2H-Si$_{0.5}$Ge$_{0.5}$ was studied in DFT (PBE), where its cell volume equals 88.30 Å³ and its number of atoms in the cell equals 4.
Within DFT-LDA, cubic europium hexaboride (No. 221) is found to have a unit cell volume of 68.32 Å³ and a number of atoms in the cell of 7.
Within DFT-LDA, trigonal silicon phosphide (No. 164) is found to have a unit cell volume of 76.76 Å³, a number of formula units Z of 2 and a volume per atom of 19.19 Å³.
orthorhombic HfW$_2$TiO$_8$ (No. 65) was studied in DFT (PBEsol), where its unit cell volume equals 270.4 Å³ and its number of atoms in the cell equals 24.
Within PBEsol+D3(BJ), B2PSb (I-42d) is found to have a volume of the unit cell of 223.5 Å³, a number of formula units Z of 4 and a volume per atom of 13.97 Å³.
Within PET-MAD-S 1.6 (machine-learned potential), cubic titanium carbide is found to have a volume of the unit cell of 82.01 Å³ and a number of formula units Z of 4.
orthorhombic CoNiCu (No. 44) was studied in DFT (PBEsol), where its cell volume V (Z = 2) equals 64.16 Å³.
Within DFT (r2SCAN), monoclinic Mg$_2$CdN$_2$ (No. 12) is found to have a conventional cell volume of 290.3 Å³ and a number of formula units Z of 4.